DFT results

rhombohedral bismuth iron aluminum oxide Bi2FeAlO6 in R3, no. 146 by r²SCAN+U => volume of the conventional unit cell (hexagonal axes) 356.4 Å³, number of formula units Z 3